| formula | space group | method | bulk/shear modulus ratio | speed of sound (longitudinal) [km s⁻¹] | transverse speed of sound [km s⁻¹] | Debye-averaged speed of sound [km s⁻¹] | Debye temp. [K] | minimum lattice thermal conductivity κ_min [W/(m·K)] |
|---|---|---|---|---|---|---|---|---|
| ditin trioxide | R-3 | r²SCAN+rVV10 | 1.68 | 3.55 | 2.04 | 2.27 | 264 | 0.65 |